First-principles data

compound & symmetry & case & functional & remark & result & measured \\
\hline
Bi2Ni2S5 & C2/m & - & r2SCAN+rVV10 & - & crystal density 6.52 g/cm3; formation energy with respect to competing phases 68 meV atom⁻¹; cohesive energy Ec 3.78 eV per atom & - \\
Y6RhBr10 & P-1 & - & r2SCAN+rVV10 shifted to the HSE06 gap & - & refractive index at 589 nm for light polarized at 19° to a 1.80; refractive index at 37° from [001] at a wavelength of 589 nm 2.07; refractive index for 589 nm light polarised at an angle of 52° to the b-axis 2.29 & - \\
Al2P & P-3m1 & - & PBEsol & - & mean atomic volume 17 Å³/atom & - \\
SrAg & Cmcm & - & revTPSS & - & crystal density 5.23 g/cm3; density of states at the Fermi level 0.61 per eV per atom & SrAg (orthorhombic, Pnma): density = 5.13 g/cm³ (X-ray diffraction) \\
SrMn(SeO4)2 & R-3 & - & r2SCAN+U & - & hole effective mass in the ab plane 4.8 m0; c-axis hole mass mh,c 24 m0 & - \\
CuSbAs2 & I-42d & 300 K & r2SCAN+rVV10 & - & lattice component of thermal conductivity (κl) 10 W m⁻¹ K⁻¹; monoisotopic lattice thermal conductivity 10 W m⁻¹ K⁻¹; lattice thermal conductivity at a crystallite size of 100 nm 5.2 W m⁻¹ K⁻¹; phonon thermal diffusivity Dph 6.1 mm²/s; volumetric heat capacity at constant volume 1.65 MJ/(m³ K); heat-capacity-weighted relative anharmonic linewidth (% of phonon frequency) 1.2 & - \\
Hf2Zr2S5Se3 & P3m1 & As substituting for S (site 5 of 5), 1 in 15 & MS-PBEl & doubtful: it includes the strain energy of another functional's geometry & substitution energy 2.8 eV & - \\
BaAc2Pu3Te6 & C2/m & - & r2SCAN+rVV10 & - & cohesive energy Ec 4.66 eV per atom; crystal density 8.23 g/cm3; formation enthalpy with spin-orbit coupling -1.602 eV per atom & - \\
AgPd(SO4)2 & C2/m & (112) surface, ending in O over O & r2SCAN & - & shift of the outer O atoms toward the vacuum, relative to the slab midplane -0.76 angstrom & - \\
Ni2Al5Ge & P2_1/m & - & r2SCAN & - & total magnetic moment per atom 0.0 μB per atom & - \\
Li2Ba7Cd2P12O40 & P-1 & - & MACE-MPA-0 (machine-learned potential) & without LO-TO splitting & top zone-centre optical mode 1166 cm-1 & - \\
BaYMn2O6 & C2/m & - & HSE06 & - & calculated Eg (one spin channel) 4.31 eV & - \\